{"compound": "rhombohedral Sn₂PtSe₆", "space_group": "R3̄, No. 148", "system": "2D slab, 1 layer", "method": "rev-vdW-DF2", "surface ionization energy [eV]": 6.3}
{"compound": "Cu2MgSnTe4", "space_group": "I-4", "system": "(103) surface, ending in Cu over Te and Mg, from the bulk band edges", "method": "DFT-HSE06", "surface ionization energy [eV]": 5.5}